Simulation summary

Task: estimate the r²SCANh result for Ti2AlO5 (space group Cmcm, orthorhombic).
Answer: conventional cell volume (32 atoms) 344.0 Å³